Cd2SnSiN4 (I-4) was studied in DFT (LDA), where its unit cell volume equals 210.2 Å³ and its number of atoms in the cell equals 16.
PbAg6Br8 (Fm-3m) was studied in r2SCAN+rVV10, where its unit cell volume (Z = 4) equals 1529 Å³ and its volume per atom equals 25.48 Å³.
Hg2Cd5Te7 (R3m) was studied in DFT-PBEsol, where its unit cell volume (hexagonal axes, 42 atoms) equals 1449 Å³ and its volume per atom equals 34.49 Å³.
Mo2Cs3HBr8 (Cm) was studied in r2SCAN+U+rVV10, where its unit cell volume equals 920.1 Å³ and its number of formula units Z equals 2.